Computed values

compound; space group; case; method; remark; result
2-MnP4; P-1; -; HSE06 + SOC; -; n_i at 900 K 2.1e+16 cm⁻³
PbPt5Si; P4/mmm; conduction-band electrons; r²SCAN + SOC; The undoped crystal's own electrons and holes change the coefficient by 10 μV/K or more up to 10²¹ per cm³ at 300 K, up to 10²¹ at 600 K and up to 10²¹ at 900 K, and the second set's often at heavier doping and lower temperature too. Those values hang on the overlap, and on giving electrons and holes the same relaxation time. HSE06 gives these bands no gap; "(PF/τ)_max (300 K) 0.27 ×10¹⁰ W/(m K² s); (PF/τ)_max (600 K) 1.7 ×10¹⁰ W/(m K² s); (PF/τ)_max (900 K) 5.3 ×10¹⁰ W/(m K² s)"
AgGa2LiO4; P-3m1; (01-11)-oriented surface; DFT-r2SCAN; -; surface energy per unit area 1.02 J/m2
Al9Fe2Y; I4_1/amd; -; DFT-r2SCAN; -; formation enthalpy -0.25 eV atom⁻¹
Ba2Pt2SnSbGe4; Amm2; -; DFT-HSE06; -; calculated band gap E_g 0.00 eV
1T-HfSe2; P-3m1; -2.4% uniaxial strain along [11-20], other dimensions held; DFT (LDA); -; "E_strain 5.719 meV atom⁻¹; applied uniaxial stress (σ > 0 for tension) -2.909 GPa"
Ga2O5Sr2; Pbca; -; DFT-r2SCAN; -; "root mean square displacement (RMSD) of Sr along the crystallographic a axis at 298 K 0.080 angstrom; rms displacement of Sr along the b axis at 298 K 0.099 angstrom; 298 K rms displacement ⟨u_c²⟩^(1/2) of strontium atoms 0.080 angstrom; root mean square displacement (RMSD) of Ga along the crystallographic a axis at 298 K 0.077 angstrom; rms displacement of Ga along the b axis at 298 K 0.070 angstrom; 298 K rms displacement ⟨u_c²⟩^(1/2) of gallium atoms 0.074 angstrom"
SrSc2Te4; P2/m; -; GLLB-SC; -; electron band mass 0.47 m_e
CsCr5Te8; C2/m; -; r²SCAN+rVV10; metallic, and in good metals electrons carry most of the heat; "ratio of bulk to shear moduli (K/G) 1.81; speed of longitudinal sound waves 3.41 km/s; transverse wave speed c_T 1.92 km/s; average elastic wave velocity v_m 2.14 km/s; Debye temperature θ_D 211 K; minimum lattice contribution to the thermal conductivity 0.44 W/mK"
CaHf2N4Zr; R-3m; (01-18)-oriented surface; DFT-r2SCAN; -; work function 1.85 eV
H2HfS; Pmn2_1; -; MACE-MPA-0 (machine-learned potential); -; lowest optical-branch frequency at the BZ center (negative for an imaginary mode) 82.41 1/cm
chalcopyrite CuGaSe2; I-42d; neutral Se vacancy, Se-rich; DFT-r2SCAN; -; E_form 2.89 eV
Hf2VZn; P4/mmm; -; DFT-r2SCAN; -; "free-carrier plasma energy without interband screening 2.10 eV; minimum unscreened plasma energy over polarizations 1.84 eV; first (lowest) plasmon energy 16.10 eV; solar absorptance of an opaque sample 48 %; visible light transmission (VLT) through a 10 nm film 24 %; width of the hyperbolic frequency range 0.00 eV"
ZrAuZn4; P6/mmm; +1.6% biaxial strain in the (11-20) plane; PET-MAD-S 1.6 (machine-learned potential); -; "E_strain 4.324 meV atom⁻¹; direction-averaged in-plane stress σ_ip (positive for tension) 2.668 GPa"
GeSi7C2; R3m; -2% biaxial strain in the (0001) plane; DFT-r2SCAN; -; lowest optical-branch frequency at the BZ center (negative for an imaginary mode) 83.54 1/cm
NiO10U3; P-1; -; r²SCAN+U; -; "V_zz(Ni) 4.54 ×10²¹ V/m²; EFG asymmetry parameter η at the Ni site 0.03; magnitude of the Ni quadrupole coupling constant 17.8 MHz; highest nuclear quadrupole resonance frequency of nickel 8.88 MHz"
AuBaGe2SiSr; Fmmm; (0 1 0)-oriented surface, terminated by half a plane of BaSr, with AuGe2Si beneath; DFT-r2SCAN; -; mean of the two principal surface stresses (tension positive) 0.1 N/m
rock salt MgO; -; Au interstitial migration, q=-1; DFT-HSE06; this method missed its lab check; 3D migration barrier 0.94 eV
BrCl7Mn3; P3m1; -; r²SCAN+U+rVV10; -; volume per atom 24.2 Å³/atom
Ho3S6Tb; P2_1/m; -; r²SCAN with HSE06 band edges; -; "p-type pinning level above the valence band edge -0.12 eV; n-type Fermi-level limit below the conduction band edge -0.98 eV"
Lu6NaPt7; R-3; -; MS2; -; calculated band gap E_g 0.00 eV
InSSbSe2; P3m1; shear strain of +1.5% between the [11-20] and [1-100] directions; r²SCAN+D3(BJ); -; lowest optical-branch frequency at the BZ center (negative for an imaginary mode) 38.91 1/cm
V5Al2C3; R-3m; -; DFT-r2SCAN; -; volume per atom 11.3 Å³/atom
Sn4ZrS4Se6; P3m1; -; r²SCAN0; -; calculated lowest direct band-gap energy E_dir 2.672 eV